Within HSE12+SOC, CuZnGa2 (Cmcm) (-1% biaxial strain in the (010) plane) is found to have a theoretical band-gap energy of 0.0 eV.
monoclinic Ca3Fe2W2O12 (Pm, No. 6) was studied in DFT-HSE06, where its theoretical band-gap energy equals 3.4 eV.
rhombohedral Rb2RuOs3O12 (R-3m, No. 166) was studied in DFT-HSE06, where its theoretical band-gap energy equals 0.4 eV.
monoclinic Mg2ZnTe3 (Cc, No. 9) was studied in GW (G0W0 from r2SCAN), where its theoretical band-gap energy equals 3.5 eV.
monoclinic Dy3SbO3 (C2/m, No. 12) was studied in DFT-HSE06 (remark: 4f levels left out), where its theoretical band-gap energy equals 0.9 eV.
tetragonal Zr3Sb4 (I4/mmm, No. 139) was studied in WC, where its theoretical band-gap energy equals 0.0 eV.
tetragonal MgScNS (P4/mmm, No. 123) was studied in r2SCANh, where its theoretical band-gap energy equals 1.6 eV.
tetragonal NaGaTe2 (I4/mcm, No. 140) was studied in DFT-HSE06, where its theoretical band-gap energy equals 0.9 eV.
Within PBE0, titanite (CaTiSiO5) (C2/c, No. 15) is found to have a theoretical band-gap energy of 5.5 eV.
Within DFT-HSE06, triclinic RbCdGeAs2(001) (P-1, No. 2) (d_slab = 12.2 Å) is found to have a theoretical band-gap energy of 1.6 eV.
Ge7SSe5Te (R3m) was studied in DFT-r2SCAN, where its theoretical band-gap energy equals 0.5 eV.
Within PBE0, triclinic MnAl30GeO48 (P1, No. 1) is found to have a theoretical band-gap energy of 5.2 eV.